At the r2SCAN+rVV10 level, fcc Cu(100) on top of tetragonal ZnSnP2(100) shows a closest atomic contact across the interface of 2.19 angstrom and a potential step due to the interface dipole of -0.315 eV.